{"compound": "Sr2RhSi", "space_group": "Amm2, No. 38", "method": "r²SCAN", "reflectance at a wavelength of 450 nm [%]": 53, "reflectance at a wavelength of 550 nm [%]": 49, "reflectance at a wavelength of 633 nm [%]": 52, "reflectance at a wavelength of 650 nm [%]": 52}
{"compound": "Y4BiPTe2", "space_group": "P2/m, No. 10", "method": "r²SCAN+rVV10", "reflectance at a wavelength of 450 nm [%]": 30, "reflectance at a wavelength of 550 nm [%]": 30, "reflectance at a wavelength of 633 nm [%]": 28, "reflectance at a wavelength of 650 nm [%]": 28}
{"compound": "MgPdAgAu", "space_group": "F-43m, No. 216", "method": "r²SCAN", "reflectance at a wavelength of 450 nm [%]": 50, "reflectance at a wavelength of 550 nm [%]": 62, "reflectance at a wavelength of 633 nm [%]": 69, "reflectance at a wavelength of 650 nm [%]": 72}
{"compound": "Ca3PdAg2", "space_group": "P4/mmm, No. 123", "method": "r²SCAN", "reflectance at a wavelength of 450 nm [%]": 55, "reflectance at a wavelength of 550 nm [%]": 70, "reflectance at a wavelength of 633 nm [%]": 74, "reflectance at a wavelength of 650 nm [%]": 74}
{"compound": "Pd12Sn3Sb", "space_group": "P4/mmm, No. 123", "method": "r²SCAN", "reflectance at a wavelength of 450 nm [%]": 64, "reflectance at a wavelength of 550 nm [%]": 67, "reflectance at a wavelength of 633 nm [%]": 67, "reflectance at a wavelength of 650 nm [%]": 66}
{"compound": "SrCa3Ir", "space_group": "C2/m, No. 12", "method": "r²SCAN", "reflectance at a wavelength of 450 nm [%]": 43, "reflectance at a wavelength of 550 nm [%]": 46, "reflectance at a wavelength of 633 nm [%]": 56, "reflectance at a wavelength of 650 nm [%]": 58}
{"compound": "LaZrGe3", "space_group": "P63/mmc", "method": "r²SCAN", "reflectance at a wavelength of 450 nm [%]": 50, "reflectance at a wavelength of 550 nm [%]": 50, "reflectance at a wavelength of 633 nm [%]": 51, "reflectance at a wavelength of 650 nm [%]": 51}
{"compound": "SrMgRhZn2", "space_group": "P4/mmm", "method": "r²SCAN", "reflectance at a wavelength of 450 nm [%]": 34, "reflectance at a wavelength of 550 nm [%]": 39, "reflectance at a wavelength of 633 nm [%]": 37, "reflectance at a wavelength of 650 nm [%]": 36}
{"compound": "Y6Te5S", "space_group": "C2/m", "method": "r²SCAN+rVV10", "reflectance at a wavelength of 450 nm [%]": 18, "reflectance at a wavelength of 550 nm [%]": 30, "reflectance at a wavelength of 633 nm [%]": 43, "reflectance at a wavelength of 650 nm [%]": 45}
{"compound": "La4PdGa", "space_group": "C2/c, No. 15", "method": "r²SCAN", "reflectance at a wavelength of 450 nm [%]": 59, "reflectance at a wavelength of 550 nm [%]": 65, "reflectance at a wavelength of 633 nm [%]": 64, "reflectance at a wavelength of 650 nm [%]": 64}
{"compound": "Zr4GaGe7", "space_group": "I-4m2", "method": "r²SCAN", "reflectance at a wavelength of 450 nm [%]": 56, "reflectance at a wavelength of 550 nm [%]": 57, "reflectance at a wavelength of 633 nm [%]": 56, "reflectance at a wavelength of 650 nm [%]": 56}
{"compound": "SrPtAs", "space_group": "P63/mmc", "method": "r²SCAN", "reflectance at a wavelength of 450 nm [%]": 30, "reflectance at a wavelength of 550 nm [%]": 55, "reflectance at a wavelength of 633 nm [%]": 61, "reflectance at a wavelength of 650 nm [%]": 61}
{"compound": "Ni4PdAlP", "space_group": "P4/mmm, No. 123", "method": "r²SCAN", "reflectance at a wavelength of 450 nm [%]": 56, "reflectance at a wavelength of 550 nm [%]": 59, "reflectance at a wavelength of 633 nm [%]": 65, "reflectance at a wavelength of 650 nm [%]": 65}
{"compound": "Sr3Pd2Ga9", "space_group": "Immm, No. 71", "method": "r²SCAN", "reflectance at a wavelength of 450 nm [%]": 56, "reflectance at a wavelength of 550 nm [%]": 58, "reflectance at a wavelength of 633 nm [%]": 61, "reflectance at a wavelength of 650 nm [%]": 62}
{"compound": "Sc2FeB6", "space_group": "Pbam, No. 55", "method": "r²SCAN", "reflectance at a wavelength of 450 nm [%]": 46, "reflectance at a wavelength of 550 nm [%]": 48, "reflectance at a wavelength of 633 nm [%]": 48, "reflectance at a wavelength of 650 nm [%]": 48}
{"compound": "Ta2Fe5SiB2", "space_group": "P4/mbm, No. 127", "method": "r²SCAN", "reflectance at a wavelength of 450 nm [%]": 53, "reflectance at a wavelength of 550 nm [%]": 53, "reflectance at a wavelength of 633 nm [%]": 52, "reflectance at a wavelength of 650 nm [%]": 52}
{"compound": "PuZn2", "space_group": "Fd-3m, No. 227", "method": "r²SCAN", "reflectance at a wavelength of 450 nm [%]": 55, "reflectance at a wavelength of 550 nm [%]": 63, "reflectance at a wavelength of 633 nm [%]": 68, "reflectance at a wavelength of 650 nm [%]": 69}
{"compound": "Y8SbP3Te4", "space_group": "R-3m, No. 166", "method": "r²SCAN+rVV10", "reflectance at a wavelength of 450 nm [%]": 29, "reflectance at a wavelength of 550 nm [%]": 28, "reflectance at a wavelength of 633 nm [%]": 27, "reflectance at a wavelength of 650 nm [%]": 26}
{"compound": "Li7Sn3", "space_group": "P21/m", "method": "r²SCAN", "reflectance at a wavelength of 450 nm [%]": 45, "reflectance at a wavelength of 550 nm [%]": 44, "reflectance at a wavelength of 633 nm [%]": 43, "reflectance at a wavelength of 650 nm [%]": 43}
{"compound": "Cu2ZrTeSeS", "space_group": "C2/m, No. 12", "method": "r²SCAN", "reflectance at a wavelength of 450 nm [%]": 37, "reflectance at a wavelength of 550 nm [%]": 40, "reflectance at a wavelength of 633 nm [%]": 41, "reflectance at a wavelength of 650 nm [%]": 41}
{"compound": "Ni4BP", "space_group": "P4/mmm", "method": "r²SCAN", "reflectance at a wavelength of 450 nm [%]": 49, "reflectance at a wavelength of 550 nm [%]": 52, "reflectance at a wavelength of 633 nm [%]": 58, "reflectance at a wavelength of 650 nm [%]": 58}
{"compound": "VGaAl2", "space_group": "I4/mmm, No. 139", "method": "r²SCAN", "reflectance at a wavelength of 450 nm [%]": 56, "reflectance at a wavelength of 550 nm [%]": 58, "reflectance at a wavelength of 633 nm [%]": 55, "reflectance at a wavelength of 650 nm [%]": 54}
{"compound": "Ba3Pd2As3", "space_group": "Cmcm, No. 63", "method": "r²SCAN+rVV10", "reflectance at a wavelength of 450 nm [%]": 36, "reflectance at a wavelength of 550 nm [%]": 36, "reflectance at a wavelength of 633 nm [%]": 37, "reflectance at a wavelength of 650 nm [%]": 38}
{"compound": "Zr4AuC2", "space_group": "Cmcm, No. 63", "method": "r²SCAN", "reflectance at a wavelength of 450 nm [%]": 39, "reflectance at a wavelength of 550 nm [%]": 40, "reflectance at a wavelength of 633 nm [%]": 44, "reflectance at a wavelength of 650 nm [%]": 46}
{"compound": "B2 HoAu", "method": "r²SCAN", "reflectance at a wavelength of 450 nm [%]": 33, "reflectance at a wavelength of 550 nm [%]": 40, "reflectance at a wavelength of 633 nm [%]": 60, "reflectance at a wavelength of 650 nm [%]": 64}
{"compound": "La6SbAs2P3", "space_group": "C2/m", "method": "r²SCAN+rVV10", "reflectance at a wavelength of 450 nm [%]": 34, "reflectance at a wavelength of 550 nm [%]": 31, "reflectance at a wavelength of 633 nm [%]": 33, "reflectance at a wavelength of 650 nm [%]": 34}
{"compound": "Ti2TaZn", "space_group": "P4/mmm", "method": "r²SCAN", "reflectance at a wavelength of 450 nm [%]": 53, "reflectance at a wavelength of 550 nm [%]": 53, "reflectance at a wavelength of 633 nm [%]": 51, "reflectance at a wavelength of 650 nm [%]": 51}
{"compound": "Y4GeCBi", "space_group": "Cmcm, No. 63", "method": "r²SCAN", "reflectance at a wavelength of 450 nm [%]": 39, "reflectance at a wavelength of 550 nm [%]": 41, "reflectance at a wavelength of 633 nm [%]": 39, "reflectance at a wavelength of 650 nm [%]": 38}
{"compound": "D019 Fe3Ga", "method": "r²SCAN", "reflectance at a wavelength of 450 nm [%]": 55, "reflectance at a wavelength of 550 nm [%]": 58, "reflectance at a wavelength of 633 nm [%]": 59, "reflectance at a wavelength of 650 nm [%]": 60}
{"compound": "Hf5Ru6In", "space_group": "Immm, No. 71", "method": "r²SCAN", "reflectance at a wavelength of 450 nm [%]": 46, "reflectance at a wavelength of 550 nm [%]": 48, "reflectance at a wavelength of 633 nm [%]": 49, "reflectance at a wavelength of 650 nm [%]": 49}
{"compound": "Hf2SnSb3", "space_group": "P-4m2, No. 115", "method": "r²SCAN", "reflectance at a wavelength of 450 nm [%]": 51, "reflectance at a wavelength of 550 nm [%]": 53, "reflectance at a wavelength of 633 nm [%]": 50, "reflectance at a wavelength of 650 nm [%]": 49}
{"compound": "Sc2AgZn3", "space_group": "Pmm2, No. 25", "method": "r²SCAN", "reflectance at a wavelength of 450 nm [%]": 46, "reflectance at a wavelength of 550 nm [%]": 50, "reflectance at a wavelength of 633 nm [%]": 62, "reflectance at a wavelength of 650 nm [%]": 64}